First-principles data

r²SCAN+rVV10 predicts that Cs2TeSeS (space group Cc) has a conventional cell volume (20 atoms) of 740.8 Å³.
PBEsol+D3(BJ) predicts that fluorite CaF₂ has a volume of the conventional unit cell of 157.0 Å³ and a number of atoms in the cell of 12.
PBEsol predicts that Nd₂Au₂GaBi (space group P6̄m2) has a cell volume of 144.1 Å³ and a number of formula units Z of 1.
r²SCAN+rVV10 predicts that Tl₄SiS₄ (space group Cc) has a conventional cell volume of 970.2 Å³ and a number of atoms in the cell of 36.